Simulation summary

1. YMgSc<sub>4</sub>Se<sub>8</sub> (R3m, No. 160): r2SCAN+rVV10 energy above hull 85 meV/atom, cohesive energy 5.05 eV/atom, states at Fermi level 0.43 per eV per atom, unenhanced Sommerfeld coefficient 14.0 mJ/(mol K²), density 4.29 g/cm³
2. Sr2Au3SnGe4 (P-4m2): DFT (r2SCAN) energy above hull 60 meV/atom, cohesive energy 3.71 eV/atom, states at Fermi level 0.31 per eV per atom, unenhanced Sommerfeld coefficient 7.2 mJ/(mol K²), density 8.68 g/cm³, formation energy with spin-orbit coupling -0.460 eV/atom